DFT results

## VTa₂Mo [P4/mmm]
PBEsol results
conventional cell volume (4 atoms): 63.33 Å³

## GaAl₂PAs₂ [P3m1]
GFN1-xTB (tight binding) results
conventional cell volume: 132.1 Å³
number of atoms in the cell: 6
volume per atom: 22.02 Å³